- Cu2ZnGeTe3.75S0.25 (space group I-4), randomly substituted solid solution: r2SCAN+rVV10 ΔEf -0.2 eV per atom
- MnRuSb6 (space group C2/m): r2SCAN+rVV10 ΔEf -0.2 eV per atom
- Sc2AlB6 (space group Pbam): DFT (r2SCAN) ΔEf -0.7 eV per atom
- LaRhAs (space group P63/mmc): rev-vdW-DF2 ΔEf -1.1 eV per atom
- CuAlCr4Se8 (space group F-43m): DFT (r2SCAN) ΔEf -0.8 eV per atom
- Y3Ni2PdAl3 (space group P-62m): DFT (r2SCAN) ΔEf -0.7 eV per atom
- BAl2P2As (space group P3m1): DFT (LDA) ΔEf -0.2 eV per atom
- KVF6 (space group R-3): DFT (r2SCAN) ΔEf -3.1 eV per atom
- SrCrO3 (space group C2221): r2SCAN+U ΔEf -2.6 eV per atom
- Ti10BSb6 (space group P-31m): DFT (r2SCAN) ΔEf -0.6 eV per atom
- NbFe7Co24 (space group Pm-3m): DFT (r2SCAN) ΔEf 0.0 eV per atom
- SnSi3 (space group Pmn21): LAK (remark: doubtful: it includes the strain energy of another functional's geometry) ΔEf 0.2 eV per atom
- MgLu2SiO6 (space group R-3): MACE-MPA-0 (machine-learned potential) ΔEf -3.3 eV per atom
- Pa2AlC2 (space group I4/mmm): DFT-PBEsol ΔEf -0.4 eV per atom
- ZrBrCl (space group P21/m): mBEEF (remark: doubtful: it includes the strain energy of another functional's geometry) ΔEf -1.6 eV per atom
- TiPt3Al (space group C2/c): DFT (r2SCAN) ΔEf -1.0 eV per atom
- In2GaPBi2 (space group P3m1): WC (remark: doubtful: it includes the strain energy of another functional's geometry) ΔEf 0.0 eV per atom
- BiScSb2S6 (space group R3m): r2SCAN+D3(BJ)-ATM ΔEf -0.8 eV per atom
- RuRh5Pd2 (space group I4/mmm): DFT (r2SCAN) ΔEf 0.0 eV per atom
- SrPtIn (space group Pnma): DFT (r2SCAN) ΔEf -0.9 eV per atom
- PbHg3S2Te2 (space group Amm2): DFT (r2SCAN) ΔEf -0.2 eV per atom
- YWGe3 (space group P63/mmc): DFT (r2SCAN) ΔEf -0.2 eV per atom
- MgIrGa (space group P-6m2): DFT (r2SCAN) ΔEf -0.5 eV per atom
- Cu4O(PO4)2 (space group Pnma): DFT (r2SCAN) ΔEf -1.5 eV per atom